First-principles data

Task: estimate the PBEsol result for NbNi4 [I4/m, no. 87].
Answer: unit cell volume (10 atoms) 116.3 Å³

Task: estimate the r2SCAN result for Gd3Y13O24 [P1, no. 1].
Answer: unit cell volume (40 atoms) 603.2 Å³